| crystal | symmetry | method | remark | maximum zone-center phonon frequency (no LO-TO splitting) [1/cm] |
|---|---|---|---|---|
| Rb2MnCl6 | Fm-3m | r²SCAN+U+rVV10 | without LO-TO splitting | 349 |